Compound & Symmetry & Theory & Result \\
\hline
intermetallic Ti$_{5}$TaCo$_{6}$ & Cmmm, orthorhombic & DFT-r2SCAN & unit cell volume 324.5 Å³; number of formula units Z 2 \\
silver niobium sulfide AgNb$_{6}$S$_{8}$ & P$\bar{6}$, hexagonal & DFT-PBEsol & unit-cell volume 258.4 Å³; number of atoms in the cell 15 \\
sodium tin nitride NaSnN & P6$_{3}$mc, hexagonal & r²SCAN+rVV10 & unit-cell volume 103.1 Å³; number of formula units Z 2; volume per atom 17.19 Å³ \\
calcium hafnium nitride CaHfN$_{2}$ & R$\bar{3}$m, rhombohedral & vdW-DF & unit cell volume (hexagonal axes, 12 atoms) 162.4 Å³ \\
Cs$_{2}$TeSe$_{4}$ & C2/m, monoclinic & r²SCAN+rVV10 & unit-cell volume (14 atoms) 491.7 Å³ \\
CoNiPtSi₆ & Imm2 & SevenNet-l3i5 (machine-learned potential) & unit cell volume 252.0 Å³; number of atoms in the cell 18 \\
rock-salt AgCl & - & rev-vdW-DF2 & unit cell volume (8 atoms) 169.4 Å³ \\
V2SnC MAX phase & P63/mmc & DFT-r2SCAN & volume of the conventional unit cell 108.2 Å³; number of formula units Z 2; volume per atom 13.53 Å³ \\
HfTi3Ge4Si4 & C2 & DFT-r2SCAN & unit cell volume 369.7 Å³; number of atoms in the cell 24 \\
thallium indium gallium carbide TlIn$_{3}$Ga$_{4}$C$_{6}$ & Pm, monoclinic & PET-MAD-S 1.6 (machine-learned potential) & unit cell volume 216.2 Å³; number of formula units Z 1; volume per atom 15.45 Å³ \\
intermetallic CoPt$_{3}$Ni$_{2}$ & P4/mmm, tetragonal & EAM (force field) & unit-cell volume (Z = 1) 76.20 Å³ \\
K2IBr & R-3m & r²SCAN+rVV10 & cell volume V (hexagonal axes, 12 atoms) 465.8 Å³ \\
intermetallic Sr$_{2}$Au$_{3}$Ga & Pmm2, orthorhombic & DFT-PBEsol & conventional cell volume 146.2 Å³; number of atoms in the cell 6 \\
Zr4MnFe3 & P4/mmm & MACE-MPA-0 (machine-learned potential) & conventional cell volume (8 atoms) 128.9 Å³ \\
intermetallic Pd$_{3}$Cu$_{2}$Ag & P$\bar{3}$m1, trigonal & DFT (LDA) & unit cell volume 81.02 Å³; number of formula units Z 1; volume per atom 13.50 Å³ \\
iron rhodium silicide Fe$_{3}$Rh$_{3}$Si$_{2}$ & P$\bar{4}$m2, tetragonal & DFT-r2SCAN & unit cell volume (8 atoms) 100.5 Å³ \\
SnSi$_{2}$Ge$_{3}$ & Cc, monoclinic & LAK & unit cell volume 590.3 Å³; number of atoms in the cell 24; volume per atom 24.60 Å³ \\
diamond cubic Si & - & PBE+SOC & cell volume 165.7 Å³; number of atoms in the cell 8 \\
intermetallic CsKLiBi & R3m, rhombohedral & r²SCAN+rVV10 & volume of the conventional unit cell (hexagonal axes) 501.2 Å³; number of formula units Z 3 \\
intermetallic Nb$_{2}$Sn & Cmmm, orthorhombic & SevenNet-0 (machine-learned potential) & unit-cell volume (12 atoms) 233.7 Å³ \\
calcium zinc copper germanide Ca$_{2}$Zn$_{7}$Cu$_{5}$Ge$_{4}$ & Fmm2, orthorhombic & DFT-HSE06 & unit-cell volume 1177 Å³; number of formula units Z 4 \\
ScNO4 & I41/amd & DFT-PBEsol & conventional cell volume (24 atoms) 227.7 Å³; volume per atom 9.486 Å³ \\
scandium rhenium boride Sc$_{3}$ReB$_{7}$ & Cmcm, orthorhombic & DFT-r2SCAN & unit cell volume 453.2 Å³; number of formula units Z 4 \\
rock-salt HfC & Fm$\bar{3}$m, cubic & PBE+SOC & unit-cell volume (8 atoms) 100.3 Å³ \\